Computed values

[SCAN+rVV10] La2NiSi [R3m, rhombohedral]: density of states within about 0.2 eV of the Fermi level = 0.622 states/eV per atom, mean Fermi velocity = 2.986 10⁵ m/s
[r²SCAN] Li3Se6Sn2U [C2/m, monoclinic]: volume = 24.2 Å³ per atom
[r²SCAN + spin-orbit coupling] NaCl-type BaSe, n-type conduction: Seebeck coefficient at 600 K (doping 1e+18 per cm³) = -588 μV/K, Seebeck coefficient at 600 K (doping 1e+19 per cm³) = -390 μV/K, Seebeck coefficient at 600 K (doping 1e+20 per cm³) = -201 μV/K, Seebeck coefficient at 600 K (doping 1e+21 per cm³) = -62 μV/K
[DD-RSH-CAM] SrZr4(PO4)6 [R-3], O vacancy, site 18f at 0.0 0.18 0.09: transition level above valence band (+2/0) = 5.09 eV, transition level below conduction band (+2/0) = 3.95 eV, transition level above valence band (0/-1) = 7.36 eV, transition level below conduction band (0/-1) = 1.68 eV, transition level above valence band (-1/-2) = 9.00 eV
[r²SCAN] CTi2 [Fd-3m, cubic]: phonon energy below which half of the resistivity at 77 K lies = 25 meV
[r²SCAN+rVV10] C18H26N2Se2Sn [C2, monoclinic]: field gradient Vzz (Se) = 40.1 ×10²¹ V/m², field gradient's asymmetry (Se) = 0.72
[r²SCAN] La2Pd4Zn3Ga [P-4m2]: volume = 19.4 Å³ per atom
[r²SCAN] Rh2Sr3Zn [R-3c, rhombohedral]: resistivity times mean free path along worst axis = 66.3 ×10⁻¹⁶ Ω m²